## tetragonal Ac4Ni3O9 [I4mm]
r2SCAN results
magnetization M: 0.00 μ_B/atom

## triclinic Na3Li2Ge2S5 [P-1]
r2SCAN results
magnetization M: 0.00 μ_B/atom

## YTl2O [P4/nmm]
r2SCAN results
magnetization M: 0.00 μ_B/atom

## hexagonal Na3BaHg2 [P6/mmm]
r2SCAN results
magnetization M: 0.00 μ_B/atom